{"formula": "Al4AsP3", "sg": "P-43m", "xc": "DFT-PBE", "volume of the unit cell [Å³]": 171.9, "number of formula units Z": 1}
{"formula": "NbPdSi", "sg": "I4mm", "xc": "DFT-PBEsol", "cell volume V [Å³]": 88.25, "number of atoms in the cell": 6}